Calculations on FeGe4As (P3m1) with r2SCAN yield a rigidity modulus of 32 GPa and a modulus of elasticity of 84 GPa.